When Ac3AsSe3 (space group R3c, rhombohedral) is calculated with r²SCAN, the cell volume V (hexagonal axes, 42 atoms) is 1259 Å³ and the volume per atom is 29.98 Å³.
We ran PBEsol on Zr2W3Hf3C4 (space group P3m1, trigonal) and found that its unit cell volume is 174.3 Å³ and its number of formula units Z is 1.
We ran HSE06 on AuCs2I (space group R-3m, rhombohedral) and found that its unit cell volume (hexagonal axes, 12 atoms) is 658.2 Å³ and its volume per atom is 54.85 Å³.
We ran PBEsol on YCaPS (space group R3m, rhombohedral) and found that its unit cell volume (hexagonal axes) is 269.7 Å³ and its number of atoms in the cell is 12.
When LaBi3O4S2 (space group Amm2) is calculated with r²SCAN, the unit cell volume is 364.0 Å³, the number of formula units Z is 2 and the volume per atom is 18.20 Å³.
When Ag2HgSnS3Te (space group Cm) is calculated with PBEsol, the unit cell volume (Z = 2) is 412.5 Å³ and the volume per atom is 25.78 Å³.
We ran LDA on Hg2AsCl (space group R3m, rhombohedral) and found that its unit cell volume (hexagonal axes, 12 atoms) is 334.9 Å³.
We ran PBE on Au2Ag2SSe (space group Amm2, orthorhombic) and found that its unit cell volume is 285.1 Å³ and its number of formula units Z is 2.